{"formula": "Ti3MoCo2Ge3", "sg": "Amm2", "xc": "r²SCAN+rVV10", "unit cell volume (Z = 2) [Å³]": 253.7}
{"formula": "Na3LuCl6", "sg": "R-3, no. 148", "xc": "LDA", "cell volume (hexagonal axes) [Å³]": 721.9, "number of atoms in the cell": 30}
{"formula": "CrB-type calcium monosilicide", "sg": "Cmcm, no. 63", "xc": "r2SCAN", "cell volume (8 atoms) [Å³]": 189.1}
{"formula": "Cs2VTeSe2", "sg": "C2/m, no. 12", "xc": "r²SCAN+rVV10", "unit-cell volume (24 atoms) [Å³]": 930.2, "volume per atom [Å³]": 38.76}
{"formula": "LiScTe2", "sg": "P-3m1, no. 164", "xc": "rMS-RPBEl", "unit-cell volume (Z = 1) [Å³]": 106.2, "volume per atom [Å³]": 26.56}
{"formula": "CrNi2AuN", "sg": "P4/mmm, no. 123", "xc": "PET-OMat-S (machine-learned potential)", "remark": "not the ground state", "cell volume [Å³]": 58.25, "number of formula units Z": 1, "volume per atom [Å³]": 11.65}
{"formula": "Ga2B2AsP3", "sg": "Pm, no. 6", "xc": "r²SCAN+SOC", "conventional cell volume [Å³]": 129.4, "number of formula units Z": 1}
{"formula": "α-diplatinum silicide", "xc": "SevenNet-l3i5 (machine-learned potential)", "remark": "doubtful", "cell volume [Å³]": 94.65, "number of atoms in the cell": 6}
{"formula": "La2Te2S", "sg": "Ibam, no. 72", "xc": "r²SCAN+rVV10", "unit-cell volume [Å³]": 665.6, "number of atoms in the cell": 20, "volume per atom [Å³]": 33.28}
{"formula": "TaMnC", "sg": "I-4m2, no. 119", "xc": "PET-OMat-S (machine-learned potential)", "remark": "not the ground state", "cell volume (Z = 4) [Å³]": 148.4, "volume per atom [Å³]": 12.36}
{"formula": "Ag2PtF6", "sg": "R-3, no. 148", "xc": "HSE06", "remark": "doubtful: it relaxed to a cell whose proportions differ from the given one's by over 8%", "volume of the conventional unit cell (hexagonal axes) [Å³]": 433.5, "number of formula units Z": 3}
{"formula": "Al2AsSb", "sg": "R3m, no. 160", "xc": "PBE", "unit cell volume (hexagonal axes) [Å³]": 321.9, "number of formula units Z": 3, "volume per atom [Å³]": 26.82}